{"formula": "ZrSe2", "sg": "R-3m", "xc": "r2SCAN+D3(BJ)", "conventional cell volume (hexagonal axes, 18 atoms) [Å³]": 465.8, "volume per atom [Å³]": 25.88}
{"formula": "trigonal GeSi4C4Sn", "sg": "P3m1", "xc": "DFT-r2SCAN", "conventional cell volume [Å³]": 132.0, "number of atoms in the cell": 10}
{"formula": "orthorhombic GaIn3P3As", "sg": "Pmm2", "xc": "DFT-PBEsol", "conventional cell volume [Å³]": 196.8, "number of atoms in the cell": 8, "volume per atom [Å³]": 24.61}
{"formula": "orthorhombic ScNi2YO7", "sg": "Imma", "xc": "r2SCAN+U", "conventional cell volume (44 atoms) [Å³]": 446.6}
{"formula": "orthorhombic WMoNi2Ge4Si4", "sg": "C222", "xc": "DFT-PBEsol", "conventional cell volume [Å³]": 333.0, "number of formula units Z": 2}
{"formula": "tetragonal Al3PtCoNi", "sg": "P4mm", "xc": "PET-OMat-S (machine-learned potential)", "conventional cell volume [Å³]": 76.71, "number of formula units Z": 1}
{"formula": "SrPd3Al2", "sg": "P6/mmm", "xc": "DFT-r2SCAN", "conventional cell volume (6 atoms) [Å³]": 110.8, "volume per atom [Å³]": 18.46}
{"formula": "orthorhombic NiPbNa2O4", "sg": "Pbcm", "xc": "r2SCAN+U", "conventional cell volume (Z = 4) [Å³]": 384.0}